crystal; space group; method; result
B2SeS2; P21/m; r2SCAN+rVV10; "cell volume (Z = 4) 437.0 Å³; volume per atom 21.85 Å³"
Pd4GeSi; P4mm; DFT (PBEsol); "cell volume 88.45 Å³; number of formula units Z 1"
HfNb3Si3Ge; Pm; DFT (PBE); cell volume (8 atoms) 130.0 Å³
Ga6N3P2As; Pmm2; DFT (PBEsol); "cell volume 187.7 Å³; number of formula units Z 1"
Mo3Se4Te2; P-3m1; DFT (LDA); "cell volume 188.7 Å³; number of formula units Z 1; volume per atom 20.96 Å³"
Pd3Ni3GeSi5; P4mm; DFT (r2SCAN); cell volume (Z = 1) 157.0 Å³
blue gold (AuIn2); -; DFT (r2SCAN); cell volume (Z = 4) 283.8 Å³
Mo2SbS2; P21/m; DFT (PBEsol); cell volume (10 atoms) 184.7 Å³
La9BiP6S2; R-3; DFT (r2SCAN); "cell volume (hexagonal axes) 1529 Å³; number of formula units Z 3; volume per atom 28.32 Å³"
Pb3ZrHf2O9; Amm2; DFT (PBEsol); "cell volume 428.0 Å³; number of formula units Z 2; volume per atom 14.27 Å³"
HfZr3N4; R-3m; DFT (PBEsol); "cell volume (hexagonal axes) 280.6 Å³; number of formula units Z 3"
VCu; Pm-3m; OFR2; "cell volume 24.97 Å³; number of atoms in the cell 2; volume per atom 12.49 Å³"